With r²SCAN, averaged at 300 K, we obtain for orthorhombic O8PbSi3 (space group Immm) a direction-averaged hole mass of 1.61 m0.
With r²SCAN, averaged at 300 K, we obtain for monoclinic B2Ba2CdO6 (space group C2/m) a direction-averaged hole mass of 1.78 m0.
Calculations on cubic CdO2 with r²SCAN+rVV10, averaged at 300 K yield a direction-averaged hole mass of 1.21 m0.
With r²SCAN, averaged at 300 K, we obtain for orthorhombic HSeTl (space group Cmc21) a direction-averaged hole mass of 0.88 m0.
Calculations on tetragonal AlAsO4 (space group I41md) with PBE, averaged at 300 K yield a direction-averaged hole mass of 1.47 m0.
Calculations on CrSeI (space group F-43m) with r²SCAN, averaged at 300 K yield a direction-averaged hole mass of 3.61 m0.
Calculations on rhombohedral CaN2Sn (space group R-3m) with r²SCAN, averaged at 300 K yield a direction-averaged hole mass of 0.79 m0.
Calculations on orthorhombic Cl2O2W (space group Fmm2) with r²SCAN+rVV10, averaged at 300 K yield a direction-averaged hole mass of 2.19 m0.